Calculated properties

crystal, space group, case, method, remark, result, experiment
La2SnAs, Cmcm, -, r2SCAN+rVV10, -, C_abs/V of a small sphere in water (400–700 nm) 12 μm²/μm³; C_abs/V of a small sphere in water (700–1350 nm) 6.1 μm²/μm³, -
Cd6Co, R-3, -, PBEsol, -, lowest zone-center optical phonon frequency (negative if imaginary) 63.97 cm^-1, -
RbOsH2Cl8, P-1, -, r2SCAN+rVV10, -, Néel temperature 38 K; mean-field transition temperature TMF 68 K; Curie–Weiss temperature -72 K; magnon bandwidth 12 meV; fastest spin-wave speed 8.6 km s⁻¹; minimum magnon velocity v_min 2.1 km s⁻¹, -
FeV2S4, C2/m, -, r2SCAN+SOC, -, orbital magnetic moment of iron with spins along the b axis 0.058 Bohr magnetons; orbital magnetic moment of vanadium with spins along the b axis -0.022 Bohr magnetons, -
ZrW2O8, C2/m, -, r2SCAN+rVV10, -, W–O nearest-neighbor distance 1.76 angstrom; Zr–O nearest-neighbor distance 2.07 angstrom, -
La4Mg7Ge6, C2/m, "neutral Ge vacancy, site 4i at 0.35 0 0.47, Ge-rich", r2SCAN, -, E_form 2.59 eV, -
Na3Zn2O4, Pnnm, -, r2SCAN, -, DOS at the Fermi level 0.40 per eV per atom, -
W6AlGe, Pm-3, -, r2SCAN, -, DOS at the Fermi level 0.44 per eV per atom, -
TlRhNpS3, P21/m, -, r2SCAN+rVV10, -, magnetic moment 0.00 μB/atom, -
Al6Ge5, R-3c, "Bi substituting for Al, 1 in 24", r2SCAN, -, ΔE_sub 1.72 eV, -
EuNbO3, Imma, -, r2SCAN, -, average partial charge on europium by Bader partitioning 1.63 e; average partial charge on niobium by Bader partitioning 2.44 e; average partial charge on oxygen by Bader partitioning -1.36 e, -
Ag2CdGeTe4(110), I-4, "outermost layer AgGeTe2, subsurface Te and, on the other side, outermost layer Te, subsurface AgCd", r2SCAN+rVV10, -, mean specific surface energy 0.44 J/m2; mean surface stress (fxx + fyy)/2 (tension positive) 0.7 N/m, -
V2AuC, R-3m, -, r2SCAN, -, K0 202 GPa, -
MgZrPtAg, F-43m, -, EAM (force field), -, lowest zone-center optical phonon frequency (negative if imaginary) 110.1 cm^-1, -
BaMgSiO4, P63, p-type carriers, r2SCAN+SOC, "The holes are so heavy that they may hop rather than move in bands, which the calculation assumes", thermopower S with 1e+18 carriers/cm³ at 600 K 844 uV/K; thermopower S with 1e+19 carriers/cm³ at 600 K 646 uV/K; thermopower S with 1e+20 carriers/cm³ at 600 K 447 uV/K; thermopower S with 1e+21 carriers/cm³ at 600 K 251 uV/K, -
In2Sn3F8, C2/c, -, r2SCAN+rVV10, -, hull distance 110 meV atom⁻¹; E_coh 3.96 eV atom⁻¹; calculated density 4.30 g/cm^3; formation enthalpy with spin-orbit coupling -2.193 eV atom⁻¹, -
Pm-3m ScF3(100) on P4/nmm PrSF(001), -, -, r2SCAN+rVV10 with HSE06 band edges, 4f levels left out, valence band offset ΔEv (positive if lower in the substrate) -3.36 eV; conduction band offset ΔEc (positive if lower in the substrate) 3.36 eV, -
mooihoekite (Cu9Fe9S16), -, -, r2SCAN+SOC, -, spin magnetization 0.06 T, -
BaY2Mg9, R-3m, -, r2SCAN, -, magnetic moment 0.04 μB/atom, -
beta-LiAl, Fd-3m, -, r2SCAN, -, DOS at the Fermi level 0.16 per eV per atom, -
Sc2Se3, Fddd, "Co on Sc's site, site 16g at 0.12 0.12 0.04", HSE06, -, (0/-) acceptor level above the valence band 0.01 eV; (0/-) acceptor level below the conduction band 1.45 eV, -
SrPdAuGa2, P4/nmm, -, r2SCAN, -, CIE 1976 lightness 87; color coordinate a* -3; yellowness (b*) 9; C* 10, -
CoNi5As, P4/mmm, -, r2SCAN, -, partial DOS of Co 3d states at EF per eV and Co atom 0.86; partial DOS of Ni 3d states at EF per eV and Ni atom 0.54; partial DOS of As 4s states at EF per eV and As atom 0.034; partial DOS of As 4p states at EF per eV and As atom 0.18, -
Fe2B(101) with a Pt3Te4(0001) overlayer, -, -, r2SCAN+rVV10, -, work of interfacial separation 1.45 J/m2; shortest interatomic distance across the interface 2.52 angstrom; contact potential across the interface 0.53 eV, -
MgZnPo2, I-42d, -, r2SCAN+rVV10 shifted to the HSE06 gap, -, calculated energy difference ΔE (absorption onset minus band gap) 0.06 eV; direct absorption edge (α = 10 μm⁻¹) 2.58 eV; absorption coefficient at 589 nm from direct transitions 5.9 per μm; ideal solar cell efficiency for a 0.5 μm thick absorber with direct absorption only 30.7 %, -
La3InTe2(001), Immm, "outermost layer LaTe, subsurface LaIn", r2SCAN+rVV10, -, surface formation energy 0.86 J/m2, -
Cs2MoI4Cl2, P-1, -, HSE06, -, max. abs. magnetic moment per Mo atom (within atomic spheres) 1.99 Bohr magnetons; max. abs. magnetic moment per I atom (within atomic spheres) 0.23 Bohr magnetons, -
Nb2O5, Pmmn, -, HSE06+D3(BJ), -, calculated E_gap 3.81 eV, Nb2O5 (phase not stated): band gap = 3.4 eV (n-type)
LaMn2SiC, Cmcm, -, r2SCAN, -, signed distance to the hull of all other phases (positive above) 41 meV atom⁻¹; Fermi-level density of states 0.40 per eV per atom, -
TiTe, P63/mmc, -, r2SCAN, has imaginary modes, most negative phonon frequency -48 cm^-1; high-frequency edge of the phonon DOS 249 cm^-1, -
Ti5Co3Al2, P4/mmm, -, r2SCAN, doubtful: two programs disagree under PBEsol, magnetic moment 0.46 μB/atom, -
La2Rh5InSi2, P4/mbm, -, r2SCAN, -, average Bader volume per La atom 19.2 Å3; average Bader volume per Rh atom 19.6 Å3; average Bader volume per In atom 20.0 Å3; average Bader volume per Si atom 11.2 Å3, -